First-principles data

Experimentally, Rh2O3 (R-3c) has an optical gap of 1.22 eV (corundum, 298 K, indirect, reflectance). r2SCAN0 gives α-Rh<sub>2</sub>O<sub>3</sub> a calculated E<sub>g</sub> of 3.7 eV.